DFT results

Within r²SCAN, orthorhombic KLaO6Zr2 (space group Amm2) is found to have a unit cell volume (Z = 2) of 284.3 Å³.

Within GGA-PBEsol, KGaGeSe2S2 (space group C2) is found to have a unit cell volume of 381.8 Å³ and a number of formula units Z of 2.